According to r2SCAN+SOC, the neutral Zr self-interstitial in orthorhombic HfZr₃ (Pmm2) (32-atom cell, Zr-rich) (remark: doubtful: it includes the strain energy of another functional's geometry) has an E_f of 3.10 eV. According to PBEsol, neutral Ca on the Au site in tetragonal CaPtAuAl₂ (P4/nmm) (30-atom cell, from the pure elements) has an E_f of 1.53 eV.